Computed values

Calculations on K2AuAgO4 (potassium gold silver oxide) [Amm2, no. 38] with HSE06 yield a volume of the unit cell of 312.0 Å³ and a number of formula units Z of 2. With LDA, we obtain for CaMgC3 (calcium magnesium carbide) [Pmn2_1, no. 31] (remark: doubtful: the cell isn't fully relaxed) a unit-cell volume (Z = 2) of 140.9 Å³. Calculations on RbPrSe2 (rubidium praseodymium selenide) [R-3m, no. 166] with PBEsol yield a conventional cell volume (hexagonal axes, 12 atoms) of 378.2 Å³. Calculations on intermetallic MgPt2Al [P4/mmm, no. 123] with r2SCAN yield a conventional cell volume (4 atoms) of 59.77 Å³.